Calculated properties

weberite-type La$_{3}$TaO$_{7}$ by r2SCAN meta-GGA (remark: has imaginary modes) → minimum phonon frequency (negative if imaginary) -11 1/cm, frequency of the highest phonon mode 815 1/cm
AgAlS2 in R3m by r2SCAN meta-GGA (remark: has imaginary modes) → minimum phonon frequency (negative if imaginary) -28 1/cm, frequency of the highest phonon mode 484 1/cm, highest Γ-point LO phonon wavenumber 484 1/cm
K2S2O6 in P321 by r2SCAN meta-GGA (remark: has imaginary modes) → minimum phonon frequency (negative if imaginary) -28 1/cm, frequency of the highest phonon mode 1286 1/cm, highest Γ-point LO phonon wavenumber 1286 1/cm
Mg3CrN3 in Cmcm by r2SCAN meta-GGA (remark: has imaginary modes) → minimum phonon frequency (negative if imaginary) -38 1/cm, frequency of the highest phonon mode 903 1/cm, highest Γ-point LO phonon wavenumber 899 1/cm